Calculated properties

When Fe₂BiSbO₈ in Immm is calculated with hybrid DFT (HSE06), the magnetic moment is 0.00 μB/atom.
When B19 AuCd is calculated with DFT (r2SCAN), the elastic constant (C44) is 32.1 GPa, the elastic constant (C55) is 10.6 GPa and the elastic constant (C66) is 38.5 GPa.
When CdPbSSe in P6̄m2 is calculated with DFT (r2SCAN), the lowest optical phonon at the zone centre (negative if imaginary) is 27.50 cm⁻¹.
When Y₃Ag in P4/mmm is calculated with DFT (r2SCAN), the unscreened plasma energy of free electrons is 3.09 eV, the least unscreened plasma energy over polarisations is 2.22 eV, the lowest plasmon is 11.72 eV, the plasmonic quality −ε1/ε2 at 633 nm is 0.26, the sunlight absorbed by an opaque piece is 46 % and the daylight through a 10 nm film is 37 %.